Crystal	Symmetry	Case	Theory	Remark	Result
hexagonal CuAl6Si2	P-62m, no. 189	-	r2SCAN	-	volume-normalised absorption cross-section of a small spherical particle in water over 400–700 nm 5.9 μm²/μm³; volume-normalised absorption cross-section of a small spherical particle in water over 700–1350 nm 2.3 μm²/μm³
NaTlFe2Br8	C2/m	-	r²SCAN+U+rVV10	-	E above hull 42 meV/atom; density 4.06 g/cc; heat of formation with spin-orbit effects included -0.852 eV per atom
orthorhombic Ca8In2Bi	Immm, no. 71	-	r2SCAN	-	Js 0.050 T; spin polarization at the Fermi level -16 %
monoclinic Ca4Al2Si2O11	C2, no. 5	v_Al center	HSE06	further charges may be stable	transition level ε(+/2+) measured from the VBM 0.26 eV; transition level ε(+/2+) measured down from the CBM 6.30 eV; transition level ε(−/+) measured from the VBM 1.47 eV; transition level ε(−/+) measured down from the CBM 5.10 eV; transition level ε(3−/−) measured from the VBM 1.70 eV; transition level ε(3−/−) measured down from the CBM 4.87 eV
monoclinic YNiZn3(001) slab	P21/m, no. 11	13.0 Å film	r2SCAN	-	work function φ 3.4 eV
monoclinic SbS2	C2/m, no. 12	at 300 K	r²SCAN+rVV10	-	lattice contribution to the b-axis thermal conductivity 3.4 W m⁻¹ K⁻¹
orthorhombic Fe2IrCu	Cmmm, no. 65	-	r2SCAN	-	Fe 3d projected DOS at the Fermi level (states/eV per Fe atom) 0.60; Ir 5d projected DOS at the Fermi level (states/eV per Ir atom) 0.36; Cu 3d projected DOS at the Fermi level (states/eV per Cu atom) 0.11
non-crystalline silicon boron oxide (B/(Si+B) = 0.37)	-	-	r²SCAN+rVV10	a learned potential made the glass	optical dielectric constant 2.11; total static dielectric constant 3.58
Sb1.917Cr0.083S3	Pnma	random alloy	r²SCAN+rVV10	-	ΔH_mix 10.3 meV/atom; regular-solution coefficient of the mixing energy 0.644 eV per shared site; net spin magnetic moment per atom 0.05 Bohr magnetons per atom; density 4.55 g/cc; departure of the cell volume from Vegard's law (positive if larger) -0.3 %
Ta2NbSiC4	P3m1	-	PBEsol+DMFT	-	highest long-lived on-site d-electron moment in the paramagnetic (PM) phase 0.071 μ_B; maximum instantaneous local moment of a d shell 1.616 μ_B; QP mass enhancement 1.016
monoclinic RaSb2F12	C2, no. 5	-	r²SCAN+rVV10	-	average net Bader charge per Ra atom 1.82 e; average net Bader charge per Sb atom 3.38 e; average net Bader charge per F atom -0.72 e
orthorhombic LiZnAlS3	Cmc21, no. 36	-	r²SCAN+rVV10	-	K0 58 GPa
monoclinic Al2Si2O7	C2/c, no. 15	-	r²SCAN+rVV10	-	total magnetic moment per atom 0.0 Bohr magnetons per atom
tetragonal BaRh2Sn2	I4/mmm, no. 139	-	PBEsol+SOC	-	resistivity ρ at 300 K 27 μΩ cm
triclinic Cs2Cu2ZrTe4	P1, no. 1	-	PBEsol	-	energy relative to the C222 ordering with 100% unlike pairs 115.3 meV/atom
NpSe	Fm-3m	(110) surface, 12.1 Å film	PBEsol	-	work function φ 3.0 eV
AlZr5C6	C2/m	-	PBEsol	-	formation energy from the elements -0.6 eV per atom
monoclinic Ba2GeSe2S2	P21/m, no. 11	holes	HSE06+SOC	-	S (300 K, doping 1e+18 cm⁻³) 495 μV K⁻¹; S (300 K, doping 1e+19 cm⁻³) 300 μV K⁻¹; S (300 K, doping 1e+20 cm⁻³) 132 μV K⁻¹; S (300 K, doping 1e+21 cm⁻³) 30 μV K⁻¹
orthorhombic PdCu5Al2	Pbam, no. 55	-	r2SCAN	-	volume 13 Å3/atom
Hf4C	Pm-3m	-	r2SCAN	-	density 12.76 g/cc; avg. NN distance rNN 2.466 Å; a 4.554 Å; mean distance d_avg of the 6 nearest atoms from the C site 2.277 Å
rhombohedral MgPb4S5	R-3m, no. 166	-	r2SCAN	-	effective mass of electrons 0.28 m0
C26H16O2	P21/c	-	r²SCAN+D3(BJ)	-	harmonic mean of the directional hole effective masses 1.921 m0
Sm3MnGaS7	P63	-	r2SCAN	-	principal EFG component Vzz at the Mn site -0.27 ×10²¹ V/m²; η of the EFG at Mn 0.00; modulus of the manganese nuclear quadrupole coupling e²Qq/h 2.17 MHz; maximum manganese nuclear quadrupole resonance (NQR) frequency 0.651 MHz; principal EFG component Vzz at the Ga site -0.54 ×10²¹ V/m²; η of the EFG at Ga 0.00
orthorhombic Cs4Cu2BiP	Amm2, no. 38	-	r2SCAN	-	modulus of rigidity (G) 6 GPa; E 15 GPa
orthorhombic Mg2TaN3	Cmc21, no. 36	-	r2SCAN	-	principal EFG component Vzz at the Mg site -0.91 ×10²¹ V/m²; η of the EFG at Mg 0.91; modulus of the magnesium nuclear quadrupole coupling e²Qq/h 4.39 MHz; maximum magnesium nuclear quadrupole resonance (NQR) frequency 1.18 MHz; principal EFG component Vzz at the Ta site 13.6 ×10²¹ V/m²; η of the EFG at Ta 0.93
Hg3Zn3Se5Te	P3m1	-	r2SCAN	-	density 6.756 g/cc; avg. NN distance rNN 2.552 Å; a 4.225 Å; unit-cell parameter c 20.99 Å; mean distance d_avg of the 4 nearest atoms from the Hg site 2.652 Å
FrNiO2	C2/m	-	r²SCAN+U	-	energy separation to the next valence band of the same spin 0.06 eV
Sr3TiO5	I4/mcm	holes	r²SCAN+SOC	-	maximum power factor per unit relaxation time (PF/τ) at 300 K 44 ×10¹⁰ W/(m K² s); maximum power factor per unit relaxation time (PF/τ) at 600 K 65 ×10¹⁰ W/(m K² s); maximum power factor per unit relaxation time (PF/τ) at 900 K 74 ×10¹⁰ W/(m K² s)
monoclinic CsLiOsH6	Cm, no. 8	-	r²SCAN+SOC	-	energy separation of the spin-split valence bands 5 meV; valence-band spin-splitting constant 0.07 eV Å; conduction band spin-splitting energy 13 meV
non-crystalline Si0.659N0.341:H (12 at.% H, mass density 2.165 g cm⁻³)	-	-	r²SCAN+rVV10	a learned potential made the glass; this method failed its lab check; its conductivities tend to be low	κAF at 300 K 0.718 W m⁻¹ K⁻¹; thermal diffusivity D at T = 300 K 0.434 mm²/s
tetragonal La5Ag4Al	P4/mmm, no. 123	-	PET-OMat-S (machine-learned potential)	-	K0 49 GPa
orthorhombic K2MgZnAs2	Ibam, no. 72	-	r²SCAN+rVV10	-	calculated band gap 1.4 eV